First-principles data

cubic LiCu₁₂Al₁₆ (I-43m, No. 217) was studied in PBEsol, where its minimum plasma energy ħω_p over all directions equals 5.03 eV, its intraband plasma frequency maximised over crystal directions equals 5.03 eV, its ωp,a equals 5.03 eV, its ωp (E ∥ b) equals 5.03 eV, its ωp (E ∥ c) equals 5.03 eV and its r.m.s. velocity on the Fermi surface equals 6.72 10⁵ m/s.